With r2SCAN+U, we obtain for Ba(VO)2(AsO4)2 (space group Cc) an electrons per atom (filled shells, Ba 5p) of 5.9, a band centre from the valence band top (filled shells, Ba 5p) of -11.42 eV, an electrons per atom (filled shells, V 3d) of 3.0, a band centre from the valence band top (filled shells, V 3d) of -3.02 eV, an electrons per atom (filled shells, As 4s) of 0.5 and a band centre from the valence band top (filled shells, As 4s) of -9.76 eV.
Calculations on C$_{20}$H$_{23}$N$_{3}$O$_{7}$ (space group P1, triclinic) with r2SCAN+rVV10 yield an electrons per atom (filled shells, N 2p) of 3.6 and a band centre from the valence band top (filled shells, N 2p) of -6.17 eV.
Calculations on Rb2CdGeTe4 (space group I-42m) with r2SCAN+rVV10 yield an electrons per atom (filled shells, Rb 4p) of 6.0, a band centre from the valence band top (filled shells, Rb 4p) of -10.93 eV, an electrons per atom (filled shells, Cd 4d) of 10, a band centre from the valence band top (filled shells, Cd 4d) of -8.03 eV, an electrons per atom (filled shells, Ge 4s) of 1.4 and a band centre from the valence band top (filled shells, Ge 4s) of -8.74 eV.
Calculations on Co1 Ir1 Mn2 (space group I$\bar{4}$m2, tetragonal) with r2SCAN yield an electrons per atom (filled shells, Mn 3d) of 5.6, a band centre from the Fermi level (filled shells, Mn 3d) of -2.97 eV, an electrons per atom (filled shells, Co 3d) of 7.7, a band centre from the Fermi level (filled shells, Co 3d) of -2.56 eV, an electrons per atom (filled shells, Ir 5d) of 8.1 and a band centre from the Fermi level (filled shells, Ir 5d) of -3.31 eV.
With r2SCAN+rVV10, we obtain for La1 Sn1 Te1 (space group I4/mmm, tetragonal) an electrons per atom (filled shells, La 5d) of 2.0, an electrons per atom (filled shells, La 4f) of 0.2, a band centre from the Fermi level (filled shells, La 4f) of -1.45 eV, an electrons per atom (filled shells, Sn 5s) of 1.5, a band centre from the Fermi level (filled shells, Sn 5s) of -6.77 eV and an electrons per atom (filled shells, Sn 5p) of 2.6.
Calculations on Ba1 Ge1 P1 Rh2 (space group I4mm, tetragonal) with r2SCAN yield an electrons per atom (filled shells, Ba 5p) of 6.0, a band centre from the Fermi level (filled shells, Ba 5p) of -14.30 eV, an electrons per atom (filled shells, Rh 4d) of 8.3, a band centre from the Fermi level (filled shells, Rh 4d) of -3.49 eV, an electrons per atom (filled shells, Ge 4s) of 1.6 and a band centre from the Fermi level (filled shells, Ge 4s) of -9.07 eV.
With r2SCAN, we obtain for Ag1 Nb3 O8 (space group Ibam, orthorhombic) an electrons per atom (filled shells, Ag 4d) of 9.9, a band centre from the valence band top (filled shells, Ag 4d) of -1.25 eV, an electrons per atom (filled shells, Nb 4d) of 2.5, a band centre from the valence band top (filled shells, Nb 4d) of -4.64 eV, an electrons per atom (filled shells, O 2p) of 4.8 and a band centre from the valence band top (filled shells, O 2p) of -3.39 eV.
With r2SCAN, we obtain for Ba1 Ga1 Pt1 Zn2 (space group Imm2, orthorhombic) an electrons per atom (filled shells, Ga 4s) of 1.6, a band centre from the Fermi level (filled shells, Ga 4s) of -6.10 eV, an electrons per atom (filled shells, Ga 4p) of 2.8 and a band centre from the Fermi level (filled shells, Ga 4p) of -2.76 eV.
With r2SCAN, we obtain for S4 Ti3 (space group Cmmm, orthorhombic) an electrons per atom (filled shells, Ti 3d) of 2.8, a band centre from the Fermi level (filled shells, Ti 3d) of -3.08 eV, an electrons per atom (filled shells, S 3p) of 4.7 and a band centre from the Fermi level (filled shells, S 3p) of -4.71 eV.
Calculations on Rh2SnBi (space group P21/c) with r2SCAN yield an electrons per atom (filled shells, Rh 4d) of 8.5, a band centre from the Fermi level (filled shells, Rh 4d) of -2.44 eV, an electrons per atom (filled shells, Sn 5s) of 1.4, a band centre from the Fermi level (filled shells, Sn 5s) of -7.75 eV, an electrons per atom (filled shells, Sn 5p) of 2.5 and a band centre from the Fermi level (filled shells, Sn 5p) of -3.34 eV.
Calculations on Al1 Hf4 N2 Sn1 (space group P$\bar{6}$m2, hexagonal) with r2SCAN yield an electrons per atom (filled shells, Sn 5p) of 2.7, a band centre from the Fermi level (filled shells, Sn 5p) of -4.04 eV, an electrons per atom (filled shells, N 2p) of 4.0 and a band centre from the Fermi level (filled shells, N 2p) of -5.95 eV.
Calculations on As2 K2 O8 Th1 (space group P2$_{1}$/c, monoclinic) with r2SCAN yield an electrons per atom (filled shells, K 3p) of 6.0, a band centre from the valence band top (filled shells, K 3p) of -10.87 eV, an electrons per atom (filled shells, Th 6d) of 1.3, a band centre from the valence band top (filled shells, Th 6d) of -2.79 eV, an electrons per atom (filled shells, Th 5f) of 0.6 and a band centre from the valence band top (filled shells, Th 5f) of -1.58 eV.
Calculations on quaternary Heusler MnFeCoSi with r2SCAN yield an electrons per atom (filled shells, Si 3p) of 3.2 and a band centre from the Fermi level (filled shells, Si 3p) of -4.75 eV.
Calculations on Ni1 P2 Rb2 (space group Cmcm, orthorhombic) with r2SCAN+rVV10 yield an electrons per atom (filled shells, Rb 4p) of 6.0, a band centre from the valence band top (filled shells, Rb 4p) of -12.65 eV, an electrons per atom (filled shells, Ni 3d) of 8.9, a band centre from the valence band top (filled shells, Ni 3d) of -1.59 eV, an electrons per atom (filled shells, P 3p) of 4.0 and a band centre from the valence band top (filled shells, P 3p) of -3.30 eV.
Calculations on C$_{11}$H$_{11}$ClO$_{3}$ (space group P2$_{1}$, monoclinic) with r2SCAN+rVV10 yield an electrons per atom (filled shells, C 2p) of 2.7, a band centre from the valence band top (filled shells, C 2p) of -5.49 eV, an electrons per atom (filled shells, H 1s) of 0.6, a band centre from the valence band top (filled shells, H 1s) of -6.11 eV, an electrons per atom (filled shells, O 2p) of 4.2 and a band centre from the valence band top (filled shells, O 2p) of -5.42 eV.
With r2SCAN+U, we obtain for Fe4B6O12S (space group Cm) an electrons per atom (filled shells, Fe 3d) of 6.2, a band centre from the valence band top (filled shells, Fe 3d) of -3.49 eV, an electrons per atom (filled shells, B 2p) of 1.1, a band centre from the valence band top (filled shells, B 2p) of -7.67 eV, an electrons per atom (filled shells, O 2p) of 5.0 and a band centre from the valence band top (filled shells, O 2p) of -5.15 eV.
Calculations on Al1 Ba3 In1 Sn2 (space group Imm2, orthorhombic) with r2SCAN yield an electrons per atom (filled shells, Ba 5p) of 6.0, a band centre from the Fermi level (filled shells, Ba 5p) of -14.15 eV, an electrons per atom (filled shells, In 5s) of 1.2, a band centre from the Fermi level (filled shells, In 5s) of -5.84 eV, an electrons per atom (filled shells, In 5p) of 2.6 and a band centre from the Fermi level (filled shells, In 5p) of -2.26 eV.
Calculations on Cu9 La1 Si4 (space group I4/mcm, tetragonal) with r2SCAN yield an electrons per atom (filled shells, La 5d) of 2.5, a band centre from the Fermi level (filled shells, La 5d) of -3.08 eV, an electrons per atom (filled shells, La 4f) of 0.2, a band centre from the Fermi level (filled shells, La 4f) of -2.45 eV, an electrons per atom (filled shells, Cu 3d) of 9.7 and a band centre from the Fermi level (filled shells, Cu 3d) of -3.91 eV.
Calculations on K4 Np1 O8 Pu3 (space group R$\bar{3}$m, rhombohedral) with r2SCAN+U yield an electrons per atom (filled shells, Pu 6d) of 1.2, a band centre from the valence band top (filled shells, Pu 6d) of -4.63 eV, an electrons per atom (filled shells, Pu 5f) of 5.3, a band centre from the valence band top (filled shells, Pu 5f) of -1.12 eV, an electrons per atom (filled shells, O 2p) of 4.9 and a band centre from the valence band top (filled shells, O 2p) of -4.24 eV.
Calculations on C2 Ge1 Ta4 Zn1 (space group P$\bar{6}$m2, hexagonal) with r2SCAN yield an electrons per atom (filled shells, Ge 4p) of 2.9, a band centre from the Fermi level (filled shells, Ge 4p) of -3.73 eV, an electrons per atom (filled shells, C 2p) of 3.3 and a band centre from the Fermi level (filled shells, C 2p) of -5.22 eV.
Calculations on Ag3 La4 Sn1 (space group I4/mmm, tetragonal) with r2SCAN yield an electrons per atom (filled shells, Sn 5s) of 1.4, a band centre from the Fermi level (filled shells, Sn 5s) of -7.27 eV, an electrons per atom (filled shells, Sn 5p) of 2.9 and a band centre from the Fermi level (filled shells, Sn 5p) of -1.78 eV.
With r2SCAN, we obtain for Ag1 Pd7 Sb2 (space group I4/mmm, tetragonal) an electrons per atom (filled shells, Sb 5p) of 3.2 and a band centre from the Fermi level (filled shells, Sb 5p) of -4.33 eV.
Calculations on Rh2 Si3 Ti3 (space group Cmcm, orthorhombic) with r2SCAN yield an electrons per atom (filled shells, Ti 3d) of 2.9, a band centre from the Fermi level (filled shells, Ti 3d) of -1.78 eV, an electrons per atom (filled shells, Rh 4d) of 8.4, a band centre from the Fermi level (filled shells, Rh 4d) of -3.49 eV, an electrons per atom (filled shells, Si 3p) of 3.0 and a band centre from the Fermi level (filled shells, Si 3p) of -3.77 eV.
With r2SCAN+rVV10, we obtain for Bi2 S4 Sn1 (space group Pnma, orthorhombic) an electrons per atom (filled shells, S 3p) of 4.7 and a band centre from the valence band top (filled shells, S 3p) of -2.72 eV.